First-principles data

crystal, space group, case, lab value, method, remark, m_e* [m0]
scheelite-type LuVO4, I41/a, -1.2% biaxial strain in the (110) plane, -, GGA-PBEsol, -, 2.10
2H-ZnSe, -, -, "ZnSe (zincblende, F-43m): electron mass 0.14 m_e (300 K)", r²SCAN, -, 0.13
SnLiNaSe2, C2/m, -, -, r2SCAN+rVV10, -, 0.25
AlCsTe2, Ama2, -, -, TPSS, -, 0.73
Ca3Te2Se, P-3m1, -, -, r2SCAN+rVV10, -, 0.38
SrNbO2N, Ima2, -, -, r²SCAN, -, 0.61
Cs3Ge2Br7, I4/mmm, -, -, r2SCAN+rVV10, -, 0.24
Co2TiHfSb2, Pm, -, -, r²SCAN, -, 1.70
CoCs3F5, I4/mcm, -, -, r2SCAN+U, -, 14.00
VCsF3, Pm-3m, -, -, GGA-PBEsol, doubtful, 1.62
Zn2CdK3F9, P-3m1, -, -, r²SCAN, -, 0.48
NaN2HO6, C2/c, -, -, r²SCAN, -, 17.00
V2CaSrO6, Pmc21, -, -, r2SCAN+U, -, 0.91
PtSnZrS6, P3m1, -, -, HSE06+D3(BJ), -, 0.56
EuSrGeSe4, Ama2, -, -, r2SCAN+rVV10, -, 0.51
Cu2AgKBr4, I222, -, -, vdW-DF3-opt2, -, 0.44
Fr2AgBiBr6, Fm-3m, -, -, r²SCAN, -, 0.29
Zn3Cd3S4Te2, P3m1, -, -, r²SCAN, -, 0.15
LiNd2OsO6, P21/c, -, -, r²SCAN, -, 3.40
C36H36N2Si2, P-1, -, -, r2SCAN+rVV10, -, 3.10
B5P2AsBiSb, P1, -, -, HSE06, -, 0.27
Mo6NaBr13, P-1, -, -, r2SCAN+U+rVV10, -, 17.00
In2RbCsCl6, Cm, -, -, GGA-PBEsol, -, 1.32
C14H16N2S6, P-1, under 4 GPa, -, rVV10, -, 1.41
PtBaNa2H8, P-3m1, -, -, r²SCAN, -, 0.50
Zn2BeS3, Imm2, -, -, r2SCAN+D3(BJ)-ATM, doubtful, 0.42
Na3Li2InO4, C2, -, -, GAM, -, 0.40
GaInFr2I6, Fm-3m, -, -, r2SCAN+rVV10, -, 0.19
InAlCdS4, I-4, -, -, mBEEF, -, 0.34
Cs2Np2PO4F7, P21/c, -, -, r²SCAN, -, 18.00
C14H10IN, Cc, -, -, r2SCAN+rVV10, -, 6.90
CsRbSn2O3, R-3m, +2.4% shear strain between [1-100] and [0001], -, HSE06, -, 0.34